DFT results

Zr4IrCu (space group Cmmm) / DFT (r2SCAN) / bulk modulus 137 GPa
tetragonal CaPtCuSi2 (space group No. 119) / DFT (r2SCAN) / bulk modulus 118 GPa
CaMg3(CO3)4 (space group R-3) / DFT (r2SCAN) / bulk modulus 107 GPa
monoclinic TlIn3S5 (space group No. 12) / DFT (r2SCAN) / bulk modulus 38 GPa
hexagonal HfZrSi (space group No. 189) / DFT (r2SCAN) / bulk modulus 139 GPa
Hf5CN4 (space group R-3m) / DFT (r2SCAN) / bulk modulus 273 GPa
rhombohedral YScSb2 (space group No. 166) / DFT (r2SCAN) / bulk modulus 67 GPa
rhombohedral LaYO2 (space group No. 166) / DFT (r2SCAN) / bulk modulus 99 GPa
tetragonal Cs2Ca2AsP (space group No. 99) / DFT (PBEsol) / bulk modulus 23 GPa
HfZrMn2Fe2P4 (space group C222) / MACE-MPA-0 (machine-learned potential) / bulk modulus 169 GPa
trigonal TaNbInB (space group No. 164) / MACE-MPA-0 (machine-learned potential) / bulk modulus 147 GPa
monoclinic Sc8PtGa2 (space group No. 12) / DFT (r2SCAN) / bulk modulus 73 GPa
LaBN2 (space group P-1) / DFT (r2SCAN) / bulk modulus 128 GPa
monoclinic SbAsTe3 (space group No. 11) / r2SCAN+rVV10 / bulk modulus 30 GPa
tetragonal MgLuNO (space group No. 123) / DFT (r2SCAN) / bulk modulus 173 GPa
monoclinic NaTi2Cl6 (space group No. 12) / r2SCAN+U / bulk modulus 26 GPa